Calculated properties

- Sc2GaAlO6 (R3): PBEsol cell volume (hexagonal axes) 305.1 Å³, number of atoms in the cell 30
- SrZr2N2I4 (P21/m): r2SCAN+rVV10 cell volume (18 atoms) 550.4 Å³
- V5In (Cmmm): r2SCAN+SOC cell volume 173.7 Å³, number of formula units Z 2, volume per atom 14.48 Å³
- lanthanum iridium copper carbide (La2IrCuC) (P4/mmm): r²SCAN cell volume (Z = 1) 109.4 Å³, volume per atom 21.87 Å³
- ZrTiSb (P4/nmm): r²SCAN cell volume 123.2 Å³, number of formula units Z 2, volume per atom 20.54 Å³
- Pb4SeSTe2 (P4/mmm): PBE cell volume 257.0 Å³, number of atoms in the cell 8
- Ni-Cu-In compound NiCuIn (F-43m): PET-OMat-S (machine-learned potential) cell volume 201.9 Å³, number of atoms in the cell 12
- barium indium arsenide (Ba5In2As) (I4/mcm): r²SCAN cell volume 1320 Å³, number of atoms in the cell 32, volume per atom 41.26 Å³
- Y-Zr-Ni compound Y4ZrNi25 (Cmmm): r²SCAN cell volume (60 atoms) 785.4 Å³
- Sc2Ti2Ge2N (I4/mmm): r²SCAN cell volume (14 atoms) 230.0 Å³
- Hf-Mn-Pt-Rh compound HfMnPtRh (F-43m): r²SCAN cell volume (16 atoms) 258.7 Å³
- Y-Sc-Mo compound Y2ScMo9 (R-3m): PBEsol cell volume (hexagonal axes, 36 atoms) 665.7 Å³